crystal; symmetry; functional; result
cubic perovskite CsCdF3; Pm-3m; DFT-PBE; "unit cell volume (Z = 1) 94.74 Å³; volume per atom 18.95 Å³"
LaNiPb3; Cmmm, no. 65; DFT-r2SCAN; "unit cell volume 538.2 Å³; number of atoms in the cell 20"
Pb2ZrNbO6; P4/mmm, no. 123; MACE-MPA-0 (machine-learned potential); unit cell volume (10 atoms) 143.8 Å³
Ba8MgZn2; C2/m, no. 12; DFT-r2SCAN; "unit cell volume 1037 Å³; number of atoms in the cell 22; volume per atom 47.12 Å³"
Zn2As2O7; C2/m; DFT-r2SCAN; "unit cell volume 261.6 Å³; number of atoms in the cell 22"
ScTaC; P-3m1, no. 164; DFT-r2SCAN; "unit cell volume (Z = 2) 92.40 Å³; volume per atom 15.40 Å³"
PbTi2SnO6; P4mm, no. 99; DFT-r2SCAN; unit cell volume (10 atoms) 133.0 Å³
GaBN2; P3m1, no. 156; AM05; "unit cell volume 34.52 Å³; number of formula units Z 1"